According to Boltzmann equation in r²SCAN+U, LaMoO3 (space group Pnma) (temperature: 300) has a r2SCAN+U BTE mode-averaged phonon linewidth normalized by frequency at room temperature of 2.19 % and a coherence fraction κC/κL at room temperature (r2SCAN+U, BTE) of 7.14 %.